Computed values

Calculations on a tetragonal BaHfN₂ (001)/tetragonal Ba₂SnO₄ (001) stack with r²SCAN+rVV10 yield a work of separation (WoS) of 1.44 J m-2, a shortest interfacial contact distance of 2.56 Å and a dipole potential step across the interface of 0.0224 eV.
With DFT (r2SCAN), we obtain for Ag₅RhLa₆ (Cmmm) a mean atoms-in-molecules (AIM) charge on La of 1.30 e, a mean atoms-in-molecules (AIM) charge on Rh of -1.83 e and a mean atoms-in-molecules (AIM) charge on Ag of -1.19 e.
Calculations on PtScAs (Pnma) with r²SCAN+rVV10 yield a mass density of 10.33 g/cm^3, an E_hull (compound itself excluded from the hull) of 79 meV per atom, an atomization energy per atom of 5.66 eV atom⁻¹ and a total density of states (TDOS) at EF of 0.03 per eV per atom.
With rev-vdW-DF2, we obtain for ordered MoS₀.₅Te₁.₅ (P3m1) (+1% (0001) biaxial strain) a cell length a of 3.485 Å, a lattice parameter c of 27.13 Å, a mass density of 7.059 g/cm^3, a ⟨dNN⟩ of 2.645 Å, a shortest S nearest-neighbour distance of 2.468 Å and a first-shell S bond distance (max.) of 2.469 Å.